Computed values

1. Cs4Tl4Te4SeS in P-1, no. 2: DFT (PBEsol) (remark: doubtful: the cell and its end members may not have kept one structure) energy of mixing from Cs2Tl2Te2S and Cs2Tl2Te2Se in the C2/m structure 1.176 meV/atom
2. intermetallic DyThNi4(112) slab in Pmmm, no. 47: r2SCAN meta-GGA surface energy 1.53 J/m²
3. Mg6S2SeTe3 in P3m1: r2SCAN meta-GGA density 3.271 g/cm³, mean distance to the nearest neighbour 2.568 Å, lattice constant a 4.321 Å, lattice constant c 21.09 Å, mean distance from the Mg site to its 4 nearest neighbours 2.650 Å
4. InAlS3 in Cmc21: r2SCAN+rVV10 and r2SCAN electron Frohlich coupling 0.909, electron polaron binding 36 meV, electron polaron mass 0.43 m_e, mean longitudinal polar phonon 39 meV
5. CsRb2Fe8Te8 (cesium rubidium iron telluride) in Immm, no. 71: r2SCAN meta-GGA energy of formation -0.42 eV per atom
6. double perovskite Ca2CoReO6: r2SCAN+U rms displacement at 298 K (Ca, a) 0.085 Å, rms displacement at 298 K (Ca, b) 0.082 Å, rms displacement at 298 K (Ca, c) 0.087 Å, rms displacement at 298 K (Co, a) 0.073 Å, rms displacement at 298 K (Co, b) 0.070 Å, rms displacement at 298 K (Co, c) 0.068 Å
7. Mg2Mn3O8 in R3m: r2SCAN + spin-orbit coupling magnetic anisotropy constant 0.11 MJ/m³, magnetic anisotropy energy 0.032 meV per magnetic atom, spin magnetisation 0.75 T
8. TaRuSb (tantalum ruthenium antimonide) in F-43m, no. 216, p-type transport: r2SCAN + spin-orbit coupling (remark: The undoped crystal's own electrons and holes change the coefficient by 10 μV/K or more up to 10¹⁹ per cm³ at 900 K, and the second set's often at heavier doping and lower temperature too. Those values hang on the gap, and on giving electrons and holes the same relaxation time. HSE06 gives these bands a gap of 1.27 eV) highest power factor over relaxation time (300 K) 23 ×10¹⁰ W/(m K² s), highest power factor over relaxation time (600 K) 71 ×10¹⁰ W/(m K² s), highest power factor over relaxation time (900 K) 120 ×10¹⁰ W/(m K² s)
9. intermetallic VFe2Co in F-43m, no. 216: r2SCAN meta-GGA bulk modulus 178 GPa
10. 2H-MoS2, C replacing S next to Ti replacing Mo: HSE06 hybrid DFT binding energy (positive if they attract) (Fermi level at the valence band's top) 0.21 eV, binding energy (positive if they attract) (Fermi level at mid-gap) -0.08 eV, binding energy (positive if they attract) (Fermi level at the conduction band's bottom) -0.92 eV, binding energy (positive if they attract) (between neutral defects) 0.21 eV
11. Cmcm TlI(010) on Pn-3m SiC2N4(111): r2SCAN+rVV10 shortest distance across 2.49 Å
12. Ca2N/ML MoSe2 contact: r2SCAN+rVV10 unrelaxed work of separation 1.502 J/m², spacing 2.665 Å, work function of the contact 3.575 eV, change of vacuum level on adding the sheet 0.849 eV